Computed values

Calculations on the (010) surface of BaRh2In5 (space group Immm) (ending in 2 In over BaRh2In) with DFT (r2SCAN) yield a vertical relaxation of surface indium (negative towards the centre of the slab) of -0.12 Å. Calculations on cubic Fe2VSi(111) (space group Fm-3m) (outermost layer half a layer of V, subsurface Fe) with DFT (r2SCAN) yield a vertical relaxation of surface vanadium (negative towards the centre of the slab) of -0.12 Å. Calculations on orthorhombic selenium dioxide(001) (space group P2_12_12_1) (outermost layer O, subsurface Se) with r2SCAN+rVV10 yield a vertical relaxation of surface oxygen (negative towards the centre of the slab) of 0.06 Å. With r2SCAN+rVV10, we obtain for the (001) surface of Ba2In5P5 (space group Pnma) (ending in P over In) a vertical relaxation of surface phosphorus (negative towards the centre of the slab) of 0.12 Å. With DFT (r2SCAN), we obtain for orthorhombic AgCu2PS4(010) (space group Pmn2_1) (outermost layer 2 S, subsurface 2 Cu) a vertical relaxation of surface sulfur (negative towards the centre of the slab) of 0.04 Å. Calculations on orthorhombic Sc7Te(010) (space group Cmcm) (outermost layer 2 Sc, subsurface Sc) with DFT (r2SCAN) yield a vertical relaxation of surface scandium (negative towards the centre of the slab) of -0.04 Å. With DFT (r2SCAN), we obtain for tetragonal Fe7Si(101) (space group I4/mmm) (outermost layer half a layer of Si, subsurface Fe) a vertical relaxation of surface silicon (negative towards the centre of the slab) of -0.24 Å. With DFT (r2SCAN), we obtain for the (110) surface of Ti3Si (space group P42/n) (ending in 2 Ti over Si) a vertical relaxation of surface titanium (negative towards the centre of the slab) of -0.27 Å. With DFT (r2SCAN), we obtain for the (101) surface of Sr2MgN2 (space group Ibam) (ending in Sr over N) a vertical relaxation of surface strontium (negative towards the centre of the slab) of -0.16 Å. With DFT (r2SCAN), we obtain for monoclinic SrB2S4(001) (space group P2_1/c) (outermost layer Sr, subsurface BS) a vertical relaxation of surface strontium (negative towards the centre of the slab) of -0.55 Å. With DFT (r2SCAN), we obtain for the (100) surface of NbFeAs (space group Pnma) (ending in Nb over Fe) a vertical relaxation of surface niobium (negative towards the centre of the slab) of -0.62 Å. Calculations on the (110) surface of MgAlBO4 (space group Pnma) (ending in BO over 2 O and O) with DFT (r2SCAN) yield a vertical relaxation of surface oxygen (negative towards the centre of the slab) of -0.01 Å and a vertical relaxation of surface boron (negative towards the centre of the slab) of -0.40 Å. Calculations on orthorhombic Ba3GeO(001) (space group Pnma) (outermost layer 2 Ba, subsurface Ba) with r2SCAN+rVV10 yield a vertical relaxation of surface barium (negative towards the centre of the slab) of -0.23 Å. Calculations on orthorhombic LaAg2(001) (space group Imma) (outermost layer 2 Ag, subsurface La) with DFT (r2SCAN) yield a vertical relaxation of surface silver (negative towards the centre of the slab) of -0.06 Å. With DFT (r2SCAN), we obtain for tetragonal MgVRhIr(100) (space group P4mm) (outermost layer half a layer of RhIr, subsurface MgV) a vertical relaxation of surface rhodium (negative towards the centre of the slab) of -0.20 Å and a vertical relaxation of surface iridium (negative towards the centre of the slab) of -0.12 Å. Calculations on monoclinic Pt2GaSn(100) (space group P2_1/m) (outermost layer Ga, subsurface Sn) with DFT (r2SCAN) yield a vertical relaxation of surface gallium (negative towards the centre of the slab) of -0.40 Å. Calculations on trigonal BaSrCaMgSi2O8(11-20) (space group P3m1) (outermost layer 2 O, subsurface BaSrCaMgSi2O4) with DFT (r2SCAN) yield a vertical relaxation of surface oxygen (negative towards the centre of the slab) of -0.03 Å. With DFT (r2SCAN), we obtain for tetragonal SrIrPtSn2(101) (space group P4/nmm) (outermost layer half a layer of Sr, subsurface PtSn) a vertical relaxation of surface strontium (negative towards the centre of the slab) of -0.33 Å. Calculations on orthorhombic BaPdIn2(100) (space group Cmcm) (outermost layer BaPdIn2, subsurface BaPdIn2) with DFT (r2SCAN) yield a vertical relaxation of surface barium (negative towards the centre of the slab) of -0.09 Å, a vertical relaxation of surface palladium (negative towards the centre of the slab) of -0.21 Å and a vertical relaxation of surface indium (negative towards the centre of the slab) of 0.02 Å. With DFT (r2SCAN), we obtain for the (100) surface of CaGa2O4 (space group Pna21) (ending in O (out of 3 O) over 2 O (out of 3 O) and CaO) a vertical relaxation of surface oxygen (negative towards the centre of the slab) of -1.05 Å. Calculations on orthorhombic dichromium boride(010) (space group Fddd) (outermost layer Cr, subsurface Cr2B2) with DFT (r2SCAN) yield a vertical relaxation of surface chromium (negative towards the centre of the slab) of 0.00 Å. With DFT (r2SCAN), we obtain for gamma-lithium phosphate(100) (outermost layer Li2O2, subsurface PO) a vertical relaxation of surface oxygen (negative towards the centre of the slab) of -0.04 Å and a vertical relaxation of surface lithium (negative towards the centre of the slab) of -0.17 Å. With DFT (r2SCAN), we obtain for the (110) face of thoreaulite (SnTa2O6) (outermost layer half a layer of O, subsurface Ta, 2 O, Sn, O, O and O) a vertical relaxation of surface oxygen (negative towards the centre of the slab) of 0.70 Å. Calculations on B2 RhGa(111) (outermost layer half a layer of Rh, subsurface Ga) with DFT (r2SCAN) yield a vertical relaxation of surface rhodium (negative towards the centre of the slab) of -0.32 Å. Calculations on the (100) surface of Sr3AlSb3 (space group Cmce) (ending in 2 Sr over 2 Sb) with r2SCAN+rVV10 yield a vertical relaxation of surface strontium (negative towards the centre of the slab) of -0.14 Å. Calculations on half-Heusler HoPdBi(110) (outermost layer HoPdBi, subsurface HoPdBi) with DFT (r2SCAN) yield a vertical relaxation of surface holmium (negative towards the centre of the slab) of -0.13 Å, a vertical relaxation of surface palladium (negative towards the centre of the slab) of -0.16 Å and a vertical relaxation of surface bismuth (negative towards the centre of the slab) of 0.19 Å. With DFT (r2SCAN), we obtain for orthorhombic SrEr2S4(100) (space group Pnma) (outermost layer Sr, subsurface S) a vertical relaxation of surface strontium (negative towards the centre of the slab) of -0.45 Å. With DFT (r2SCAN), we obtain for hexagonal Li2Pt(10-11) (space group P6/mmm) (outermost layer Li, subsurface Pt) a vertical relaxation of surface lithium (negative towards the centre of the slab) of 0.50 Å. Calculations on hexagonal Ho2In(0001) (space group P6_3/mmc) (outermost layer half a layer of Ho, subsurface HoIn) with DFT (r2SCAN) yield a vertical relaxation of surface holmium (negative towards the centre of the slab) of -0.14 Å. Calculations on trigonal discandium carbide(01-13) (space group P-3m1) (outermost layer half a layer of Sc, subsurface half a layer of C, half a layer of Sc and Sc) with DFT (r2SCAN) yield a vertical relaxation of surface scandium (negative towards the centre of the slab) of -0.14 Å. Calculations on the (010) surface of orpiment (As2S3) (space group P21/c) (ending in S over S and As) with r2SCAN+rVV10 yield a vertical relaxation of surface sulfur (negative towards the centre of the slab) of -0.02 Å. With r2SCAN+rVV10, we obtain for monoclinic C14H14Cl2N4Pb(102) (space group P2/c) (outermost layer H, subsurface H and CH2Cl) a vertical relaxation of surface hydrogen (negative towards the centre of the slab) of 0.03 Å.